First-principles data

Compound & Space group & Functional & Number of electrons in occupied 4d states per Y atom & Normalized first moment of the occupied Y 4d projected density of states about EF [eV] & Number of electrons in occupied 3d states per Ni atom & Normalized first moment of the occupied Ni 3d projected density of states about EF [eV] & Number of electrons in occupied 5s states per In atom & Normalized first moment of the occupied In 5s projected density of states about EF [eV] \\
\hline
Y3Ni2In4 & P-6 & DFT-r2SCAN & 2.1 & -2.10 & 8.9 & -1.76 & 1.1 & -5.95 \\